* hexagonal Ta8W6Mo2PtC8N7 [P-6m2]: DFT-PBEsol cell volume (Z = 1) 345.6 Å³
* orthorhombic CuGaSn [Fmmm]: PET-OMat-S (machine-learned potential) cell volume (24 atoms) 443.1 Å³
* cubic Sr2ZnMoO6 [Fm-3m]: DFT (LDA) cell volume 477.7 Å³, number of atoms in the cell 40
* cubic antiperovskite Sr3SnO: WC cell volume (5 atoms) 132.7 Å³
* tetragonal ordered HgSe0.5Te0.5 [P-4m2]: PET-OMAD-S (machine-learned potential) cell volume 126.9 Å³, number of atoms in the cell 4, volume per atom 31.71 Å³
* tetragonal BaCaTi2O6 [P4mm]: MACE-MPA-0 (machine-learned potential) cell volume 127.9 Å³, number of formula units Z 1
* tetragonal Au4SnSb [P4/mmm]: hybrid DFT (HSE06) cell volume (6 atoms) 121.2 Å³
* tetragonal Li2Cd3SiAs4 [I-42m]: DFT (r2SCAN) cell volume (20 atoms) 438.8 Å³, volume per atom 21.94 Å³
* B1 silver monofluoride: PET-MAD-S 1.6 (machine-learned potential) cell volume 119.4 Å³, number of formula units Z 4
* tetragonal Pb2SnTiO6 [P4/mmm]: RPBE cell volume 135.8 Å³, number of formula units Z 1, volume per atom 13.58 Å³
* monoclinic InAlSe2 [C2/m]: DFT (r2SCAN) cell volume 469.6 Å³, number of formula units Z 4
* hexagonal Hf2GeP [P63/mmc]: DFT (r2SCAN) cell volume (8 atoms) 152.4 Å³
* tetragonal CdHg2SeTe2 [I-4m2]: DFT (LDA) cell volume (12 atoms) 382.0 Å³
* Cd5ZnSSe5 [Pm]: SevenNet-l3i5 (machine-learned potential) cell volume (12 atoms) 337.6 Å³
* TiAgIrAl [F-43m]: SCAN cell volume 239.1 Å³, number of formula units Z 4
* cubic PbNbO3 [Pm-3m]: r²SCAN+rVV10 cell volume (5 atoms) 66.30 Å³
* orthorhombic BaPdSiGe2 [Fmm2]: WC cell volume (20 atoms) 413.0 Å³, volume per atom 20.65 Å³
* rhombohedral MnCu8Zn6 [R-3]: DFT (r2SCAN) cell volume (hexagonal axes) 572.9 Å³, number of atoms in the cell 45
* orthorhombic MgPa2O6 [Immm]: DFT (r2SCAN) cell volume (18 atoms) 221.8 Å³
* tetragonal anhydrous sodium sulfate [I-42m]: DFT (r2SCAN) cell volume 222.7 Å³, number of formula units Z 2, volume per atom 15.91 Å³
* tetragonal TiMoN [P4/nmm]: hybrid DFT (HSE06) cell volume 69.48 Å³, number of formula units Z 2
* rock-salt TiB [Fm-3m]: PET-OMAD-S (machine-learned potential) cell volume 90.49 Å³, number of atoms in the cell 8
* orthorhombic ZnGaAs3 [Pnn2]: DFT (r2SCAN) cell volume (Z = 4) 464.4 Å³
* Pb2ZrHfO6 [P4/mmm]: MACE-MPA-0 (machine-learned potential) cell volume 146.4 Å³, number of formula units Z 1
* orthorhombic NiPd3Au3Al [Ama2]: EAM (force field) (remark: doubtful: it relaxed to a cell whose proportions differ from the given one's by over 8%) cell volume (Z = 4) 493.2 Å³
* tetragonal Nb3Sc2Zn [P4/mmm]: r²SCAN+SOC cell volume 112.9 Å³, number of formula units Z 1, volume per atom 18.81 Å³
* monoclinic Li4FeSi2O7 [Cc]: r²SCAN+U cell volume 567.8 Å³, number of formula units Z 4, volume per atom 10.14 Å³
* cubic lead hafnate [Pm-3m]: SevenNet-l3i5 (machine-learned potential) cell volume 71.77 Å³, number of atoms in the cell 5
* monoclinic Bi2Se2Te [Pm]: PET-OMAD-S+D3(BJ) (machine-learned potential) cell volume (Z = 2) 282.2 Å³
* trigonal stannic oxide [P3221]: SevenNet-0 (machine-learned potential) cell volume (9 atoms) 159.1 Å³, volume per atom 17.68 Å³
* Pb4Zn2S3Se3 [C2/m]: SevenNet-l3i5 (machine-learned potential) cell volume (24 atoms) 611.9 Å³
* Cs2SnCl6 [P-3m1]: PET-MAD-S 1.6+D3(BJ) (machine-learned potential) cell volume 273.1 Å³, number of atoms in the cell 9, volume per atom 30.35 Å³